DFT results

Compound & Space group & Case & Functional & Result & measured \\
\hline
Ga$_2$In$_2$As$_3$Sb & P3m1 & biaxially strained by -0.5% in the (0001) plane & PET-OMat-S (machine-learned potential) & lowest zone-center optical phonon frequency (negative if imaginary) 30.61 cm^-1 & - \\
HP-clinoenstatite MgSiO$_3$ & - & - & DFT (PBEsol) & lowest zone-center optical phonon frequency (negative if imaginary) 160.4 cm^-1 & - \\
Sr$_2$TeBr$_2$ & R$\bar{3}$m & - & rev-vdW-DF2 & lowest zone-center optical phonon frequency (negative if imaginary) 55.70 cm^-1 & - \\
PbSnGe$_3$Si$_3$ & Pm & - & SevenNet-0 (machine-learned potential) & lowest zone-center optical phonon frequency (negative if imaginary) 39.04 cm^-1 & - \\
Tl$_2$Zn & I4/mcm & using the ZnIn$_2$ cell parameters & DFT (PBEsol) & lowest zone-center optical phonon frequency (negative if imaginary) 39.73 cm^-1 & - \\
Na2ThSb2 & P-3m1 & - & PET-OMat-S (machine-learned potential) & lowest zone-center optical phonon frequency (negative if imaginary) 87.13 cm^-1 & - \\
In$_3$MgBa$_2$ & Cm & at 2 GPa & MACE-MPA-0 (machine-learned potential) & lowest zone-center optical phonon frequency (negative if imaginary) 58.07 cm^-1 & - \\
AgInTe2 & I-42m & +1% biaxial strain in the (110) plane & DFT (PBEsol) & lowest zone-center optical phonon frequency (negative if imaginary) 29.21 cm^-1 & - \\
AlAsSiS & P3m1 & - & rev-vdW-DF2 & lowest zone-center optical phonon frequency (negative if imaginary) 80.10 cm^-1 & - \\
AlAsO4 & Cmmm & - & PET-OMat-S+D3(BJ) (machine-learned potential) & lowest zone-center optical phonon frequency (negative if imaginary) 138.0 cm^-1; direction-averaged lattice contribution to the thermal conductivity at 300 K 46.41 W/(m K); average lattice thermal conductivity of the isotopically pure crystal at 300 K 46.50 W/(m K) & - \\
Mn6N & P-31m & +0.8% biaxial strain in the (0001) plane & hybrid DFT (HSE06) & lowest zone-center optical phonon frequency (negative if imaginary) 66.12 cm^-1 & - \\
InPdZr & P6$_3$/mmc & - & HSE12s & lowest zone-center optical phonon frequency (negative if imaginary) 60.36 cm^-1 & - \\
ScBaGeF & P4/nmm & - & DFT (PBEsol) & lowest zone-center optical phonon frequency (negative if imaginary) 54.53 cm^-1 & - \\
KRhO2 & P63/mmc & - & DFT (PBEsol) & lowest zone-center optical phonon frequency (negative if imaginary) 66.82 cm^-1; direction-averaged lattice contribution to the thermal conductivity at 300 K 36.08 W/(m K); κ$_L$ perpendicular to c at 300 K 50.17 W/(m K); κ$_L$ along the c axis at 300 K 7.876 W/(m K); average lattice thermal conductivity of the isotopically pure crystal at 300 K 37.62 W/(m K); relative permittivity ε$_r$ (electronic contribution, averaged over directions) 6.769 & - \\
As4O2S2TeSe & Cm & - & r²SCAN+D3(BJ) & lowest zone-center optical phonon frequency (negative if imaginary) -240.2 cm^-1 & - \\
AuCuGa2Te4 & I-42m & - & DFT (PBEsol) & lowest zone-center optical phonon frequency (negative if imaginary) 36.17 cm^-1 & - \\
Al$_4$CuTi$_5$ & P4/mmm & - & PET-OMat-S (machine-learned potential) & lowest zone-center optical phonon frequency (negative if imaginary) 79.97 cm^-1 & - \\
dreyerite (VBiO$_4$) & - & biaxially strained by -0.8% in the (001) plane & DFT (PBEsol) & lowest zone-center optical phonon frequency (negative if imaginary) 56.91 cm^-1; relative permittivity ε$_r$ (electronic contribution, averaged over directions) 5.868; directionally averaged long-wavelength refractive index 2.422; birefringence Δn (n$_e$ − n$_o$) 0.362 & unstrained VBiO4 (phase not stated): refractive index = 2.45 (single crystal, at 670 nm, mean refractive index) \\
BaBiSe3 & Imma & - & optB88-vdW & lowest zone-center optical phonon frequency (negative if imaginary) -54.36 cm^-1 & - \\
Cd$_3$Mg$_2$Se$_3$Te$_2$ & R3m & -3.6% uniaxial deformation along [0001] & SevenNet-0 (machine-learned potential) & lowest zone-center optical phonon frequency (negative if imaginary) 22.72 cm^-1 & - \\
AlCd$_2$AgSe$_4$ & I$\bar{4}$2m & - & DFT (PBEsol) & lowest zone-center optical phonon frequency (negative if imaginary) 32.95 cm^-1 & - \\
TaVGe$_4$ & C2/m & at 20 GPa & HSE12s & lowest zone-center optical phonon frequency (negative if imaginary) 161.4 cm^-1 & - \\
AlGa$_3$In$_2$Sb$_6$ & P3m1 & - & PET-MAD-S 1.6 (machine-learned potential) & lowest zone-center optical phonon frequency (negative if imaginary) 25.31 cm^-1; direction-averaged lattice contribution to the thermal conductivity at 300 K 11.31 W/(m K); κ$_L$ perpendicular to c at 300 K 13.15 W/(m K); κ$_L$ along the c axis at 300 K 7.645 W/(m K); average lattice thermal conductivity of the isotopically pure crystal at 300 K 11.44 W/(m K) & - \\
Ag$_3$Na$_3$Sb$_2$ & R$\bar{3}$m & - & PET-OMat-S (machine-learned potential) & lowest zone-center optical phonon frequency (negative if imaginary) 34.95 cm^-1 & - \\